[M06-SX] rhombohedral nickel molybdenum fluoride (NiMoF6) in R-3, #148: magnetization M = 0.00 μB per atom
[r²SCAN+U+rVV10] tetragonal barium iron chloride (BaFeCl4) in I4_122, #98: magnetization M = 0.00 μB per atom
[r²SCAN+U+rVV10] Fe6CO2F18 in P-3m1: magnetization M = 0.00 μB per atom
[r²SCANh] anti-Ruddlesden-Popper Sr4Sb2O in I4/mmm: magnetization M = 0.00 μB per atom